PET-MAD-S 1.6 (machine-learned potential) run on HfZr₂Ag (Cmmm) finished: V/N = 21.7 Å^3/atom
r2SCAN+rVV10 run on InAlSb₂ (R3m) (remark: without LO-TO splitting) finished: highest Γ-point phonon frequency = 314 cm⁻¹
PET-OMat-S (machine-learned potential) run on WTiC₂ (P31m) (remark: without LO-TO splitting) finished: highest Γ-point phonon frequency = 770 cm⁻¹
GGA-PBEsol run on Pb₂Mg₂SnSe₅ (R3m) finished: volumetric mass density = 6.524 g/cm^3, average nearest-neighbour interatomic distance = 2.868 Å, cell parameter a = 4.112 Å, cell parameter along the c axis = 101.9 Å, Mg-site bond length averaged over the 6 nearest neighbours = 2.784 Å
rVV10 run on Pb₅S₂I₆ (C2/m), 2D form, 3 layers finished: direction-averaged hole mass m_h (harmonic mean) = 1.316 mₑ
r2SCAN+rVV10 run on CuAlSe₂ (P4₂/m) finished: E_form = -0.59 eV/atom
r²SCAN run on MgZnGe₂As₄ (Pc) finished: E_form = -0.28 eV/atom
HSE run on Nd₂O₂Te (I4/mmm) (remark: 4f moments left out) finished: net spin moment = 0.00 Bohr magnetons per atom
r2SCAN+rVV10 shifted to the HSE06 gap run on Cs₂CeGdS₄ (P3̄m1) finished: static index of refraction (electronic only) = 2.03, optical dielectric constant = 4.12, refractive index n (λ = 589 nm) = 2.09, Δn(λ → ∞) = 0.061, refractive-index anisotropy at 589 nm = 0.073, Abbe no. = 23
r2SCAN+rVV10 run on trigonal SnS₂(0001) on top of orthorhombic P(010) finished: work of separation (WoS) = 0.296 J/m^2, d_min (film–substrate) = 3.45 Å, dipole potential step across the interface = 0.826 eV
r2SCAN+rVV10 with HSE06 band edges run on galena (PbS) (Fm-3m), interstitial Mo, in the growth that favours it most (remark: further charges may be stable) finished: E_form at the VBM (q = +6) = 1.87 eV, E_form at the VBM (q = +5) = 1.61 eV, E_form at the VBM (q = +4) = 1.38 eV, E_form at the VBM (q = +3) = 1.85 eV, E_form at the VBM (q = +2) = 2.48 eV
HSE run on amorphous Te₀.₆Ge₀.₃₂Sb₀.₀₈ (remark: a learned potential made the glass) finished: computed bandgap energy with band tails omitted = 1.246 eV
r2SCAN+rVV10 with HSE06 band edges run on film of tetragonal BaSrTi₂O₆(100) [perovskite (110)] on cubic Ge(110), fit 2 finished: valence band offset (film relative to the substrate) = -3.44 eV, conduction band offset (film relative to the substrate) = -0.807 eV
r2SCAN+rVV10 shifted to the HSE06 gap run on K₂Mg₂InCl₇ (I4/mmm) finished: index of refraction at 589 nm for light polarized perpendicular to the c-axis = 1.80, n_c(589 nm) = 1.79
r²SCAN run on Lu3CP (Cmcm), on the lattice of Sc3CP finished: Debye temperature Θ_D from the average sound velocity = 345.8 K
r²SCAN run on Ag₂GeO₃ (P2₁2₁2₁), Va(Ag) (q = 0), site 4a at 0.02 0.1 0.27, Ag-rich finished: unrelaxed defect formation energy = 1.10 eV